Calculated properties

Cu3In2GaO6 in C2/m, no. 12 | GGA-PBEsol | mean linear thermal expansion coefficient at 300 K 4.787 10⁻⁶/K | mean Grüneisen parameter at 300 K 0.749 | heat capacity at constant pressure at 300 K 240.4 J/(mol K) | entropy at 298.15 K 279.7 J/(mol K)